Computed values

- Br6HfNi (space group P-31c): r2SCAN+U formation energy -1.3 eV/atom
- Se8Ta2Te (space group I422): r2SCAN+rVV10 formation energy -0.5 eV/atom
- InO2Sc (space group R-3m): SevenNet-l3i5 (machine-learned potential) formation energy -1.7 eV/atom
- Na3NiO8Rh3 (space group R-3m): r2SCAN+U formation energy -1.3 eV/atom
- AsBr6Li2Tl (space group R-3): DFT-HSE06 formation energy -1.1 eV/atom
- As3Ba4I3Ra2 (space group P-1): r2SCAN+SOC (remark: doubtful: it includes the strain energy of another functional's geometry) formation energy -1.8 eV/atom
- Sr3Zn4 (space group Immm): DFT-r2SCAN formation energy -0.2 eV/atom
- CdLi4N2 (space group R-3m): SevenNet-0 (machine-learned potential) formation energy -0.3 eV/atom
- Co5Ir (space group Cm): vdW-DF-cx (remark: doubtful: it includes the strain energy of another functional's geometry) formation energy 0.0 eV/atom
- KAg2ScCl6 (space group R3): r2SCAN+rVV10 formation energy -1.7 eV/atom
- FeGeSi30 (space group P1): DFT-r2SCAN formation energy 0.1 eV/atom
- RbSrScF6 (space group Imma): DFT-r2SCAN formation energy -3.9 eV/atom
- Ru4ScSn3 (space group I4/mmm): SOGGA (remark: doubtful: it includes the strain energy of another functional's geometry) formation energy -0.4 eV/atom
- CuInSSe (space group I2_12_12_1): DFT-r2SCAN formation energy -0.6 eV/atom
- Hf2IrRu (space group Cmcm): DFT-r2SCAN formation energy -0.9 eV/atom
- ordered PbS0.2Te0.8 (space group R-3m): vdW-DF-cx (remark: doubtful: it includes the strain energy of another functional's geometry) formation energy -0.4 eV/atom
- Li3PaTe6Y2 (space group C2/m): r2SCAN+rVV10 formation energy -1.3 eV/atom
- Ga2OSc6 (space group P-3m1): r2SCAN+rVV10 formation energy -1.1 eV/atom
- GaSiZr6 (space group P-6m2): N12 formation energy -0.4 eV/atom
- Br2Fe (space group P-3m1): B3LYP (remark: it relaxed far from the starting structure) formation energy -1.0 eV/atom [measured: formation enthalpy -251 kJ/mol (298 K)]
- MoPd5 (space group Cmmm): DFT-r2SCAN formation energy -0.1 eV/atom
- GeNi15Zn4 (space group P4/mmm): DFT-r2SCAN formation energy -0.1 eV/atom
- TaTiNb4Si4 (space group P4/m): DFT (LDA) (remark: doubtful: it includes the strain energy of another functional's geometry) formation energy -0.7 eV/atom
- AuCNb2 (space group R3m): DFT-r2SCAN formation energy -0.4 eV/atom